Simulation summary

Compound	Space group	Functional	Result
cesium telluride Cs2Te2	P-62m, hexagonal	r2SCAN+rVV10	mean atoms-in-molecules (AIM) charge on Cs 0.76 e; mean atoms-in-molecules (AIM) charge on Te -0.76 e
C8H10Cl2O2Ru	P-1, triclinic	r2SCAN+rVV10	mean atoms-in-molecules (AIM) charge on Ru 0.97 e; mean atoms-in-molecules (AIM) charge on H 0.14 e; mean atoms-in-molecules (AIM) charge on C 0.13 e; mean atoms-in-molecules (AIM) charge on O -1.16 e; mean atoms-in-molecules (AIM) charge on Cl -0.57 e